First-principles data

With r2SCAN+rVV10, we obtain for the Pt-Pd-Li-Au compound Pt4Pd6LiAu (I4/mmm) a unit cell volume of 355.6 Å³ and a number of atoms in the cell of 24. Calculations on lithium strontium copper nitride (Li3SrCuN2) (I4_1md) with r²SCAN yield a unit cell volume (Z = 4) of 378.0 Å³. With r²SCAN, we obtain for Ca2Pt3O8 (R-3m) a unit cell volume (hexagonal axes) of 515.6 Å³, a number of formula units Z of 3 and a volume per atom of 13.22 Å³. With PET-MAD-S 1.6+D3(BJ) (machine-learned potential), we obtain for AlGaAs2 (Cm) a unit cell volume of 180.4 Å³, a number of formula units Z of 2 and a volume per atom of 22.54 Å³.